Computed values

Within r2SCAN, the Se_S^{×} defect (site 1 of 9) in a sheet of ordered W0.4Mo0.6S1.8Se0.2 (30-atom cell) (remark: doubtful) is found to have an ionization energy of 5.8 eV.